Calculated properties

Task: estimate the DFT-r2SCAN result for Hf₃Au (space group Pm3̄n).
Answer: unit-cell volume 161.0 Å³ and number of atoms in the cell 8

Task: estimate the vdW-DF-cx result for SrCu (space group Cmcm).
Answer: cell volume (8 atoms) 216.3 Å³

Q: What does DFT-HSE06 give for SrSnS3 (space group R-3c)?
A: The cell volume V (hexagonal axes) is 718.2 Å³ and the number of formula units Z is 6.

Q: What does DFT-r2SCAN give for La₃SiC₂O₉F₃ (space group Amm2)?
A: The volume of the conventional unit cell (36 atoms) is 468.3 Å³.

Task: estimate the DFT-r2SCAN result for InCr₄Se₈ (space group F4̄3m).
Answer: unit cell volume 1193 Å³ and number of formula units Z 4

Q: What does PET-OMAD-S (machine-learned potential) give for Ba3SnS4 (space group Pmm2)?
A: The conventional cell volume is 242.6 Å³ and the number of formula units Z is 1.

Q: What does DFT-r2SCAN give for Y5AgSeS3 (space group Cm)?
A: The unit cell volume is 453.6 Å³ and the number of formula units Z is 2.

Task: estimate the DFT-PBEsol result for V₃Ni₂Si (space group Fd3̄m).
Answer: volume of the conventional unit cell (96 atoms) 1162 Å³